Calculated properties

V₂CdCl₆ [C2/m, #12] by HSE06+D3(BJ) (remark: not the ground state) → lowest zone-centre optic mode frequency (negative when imaginary) 49.35 cm-1
PdIn₆ [P4/mmm, #123] by r2SCAN → plasma frequency ωp 7.50 eV, root-mean-square Fermi velocity 10.9 ×10⁵ m/s, figure of merit ρ0λ 10.0 ×10⁻¹⁶ Ω m², minimum unscreened plasma frequency 6.93 eV, ħω_p (max) 7.77 eV, ρλ along the most favorable axis 9.51 ×10⁻¹⁶ Ω m²